Simulation summary

orthorhombic AuRa₃ (No. 71) was studied in linear response in PBEsol, where its λep equals 0.27.

orthorhombic ordered BaAlGe₀.₅Si₀.₅ (No. 44) was studied in linear response in PBEsol, where its λep equals 0.99.

Within linear response in r2SCAN, tetragonal Al₂NbZn (No. 123) is found to have a λep of 0.42.

Within linear response in PBEsol, tetragonal La₂ThY (No. 123) is found to have a λep of 1.22.